Computed values

At the r2SCAN+rVV10 level, a fcc Pt (100)/cubic BaS (100) stack shows a shortest distance across of 2.37 Å and an interface dipole of 2.73 eV.